First-principles data

r2SCAN run on YSc5Mg6 [Immm] finished: ΔE_hull = 13 meV/atom, cohesive energy (E_coh) = 2.92 eV per atom, Fermi-level density of states = 1.16 per eV per atom, Sommerfeld parameter γ from the bare DOS at EF = 32.8 mJ/(mol K²), mass per unit volume = 2.64 g/cm³
r2SCAN run on MoGe [P2_13] finished: ΔE_hull = 73 meV/atom, cohesive energy (E_coh) = 4.83 eV per atom, Fermi-level density of states = 0.67 per eV per atom, Sommerfeld parameter γ from the bare DOS at EF = 3.16 mJ/(mol K²), mass per unit volume = 9.12 g/cm³
r2SCAN run on BaMgAu2Zn2 [P-3m1] finished: ΔE_hull = 0.0 meV/atom, cohesive energy (E_coh) = 2.81 eV per atom, Fermi-level density of states = 0.46 per eV per atom, Sommerfeld parameter γ from the bare DOS at EF = 6.48 mJ/(mol K²), mass per unit volume = 8.43 g/cm³, spin-orbit-corrected formation energy per atom = -0.565 eV per atom
r2SCAN run on Mn6C2N [P-31m] finished: ΔE_hull = 69 meV/atom, cohesive energy (E_coh) = 4.53 eV per atom, Fermi-level density of states = 0.53 per eV per atom, Sommerfeld parameter γ from the bare DOS at EF = 11.16 mJ/(mol K²), mass per unit volume = 6.64 g/cm³
r2SCAN+rVV10 run on KNdGeS4 [P2_1] finished: vibrational entropy S_vib at T = 50 K = 29.4 J/(mol K), vibrational entropy S_vib at T = 100 K = 82.6 J/(mol K), vibrational entropy S_vib at T = 200 K = 169.4 J/(mol K), vibrational entropy S_vib at T = 298 K = 230.3 J/(mol K), vibrational entropy S_vib at T = 600 K = 345.8 J/(mol K), vibrational entropy S_vib at T = 1000 K = 434.0 J/(mol K)
r2SCAN run on Y3Co6Sn5 [Immm] finished: ΔE_hull = 62 meV/atom, cohesive energy (E_coh) = 4.41 eV per atom, Fermi-level density of states = 0.64 per eV per atom, Sommerfeld parameter γ from the bare DOS at EF = 21.0 mJ/(mol K²), mass per unit volume = 7.73 g/cm³, spin-orbit-corrected formation energy per atom = -0.334 eV per atom
r2SCAN run on Ga2Al3N5 [Imm2] finished: softest optical mode frequency at q = 0 (negative if unstable) = 156.8 cm-1, isotropically averaged linear thermal expansion coefficient (TEC) at 300 K = 3.053 ×10⁻⁶ K⁻¹, Grüneisen parameter at 300 K = 0.771, heat capacity at constant pressure (300 K) = 159.7 J/(mol K), standard entropy at 298.15 K = 124.5 J/(mol K)
PBEsol run on CsCl-type TlY [Pm-3m] finished: isotropically averaged linear thermal expansion coefficient (TEC) at 300 K = 16.68 ×10⁻⁶ K⁻¹, Grüneisen parameter at 300 K = 1.931, heat capacity at constant pressure (300 K) = 51.38 J/(mol K), standard entropy at 298.15 K = 99.12 J/(mol K)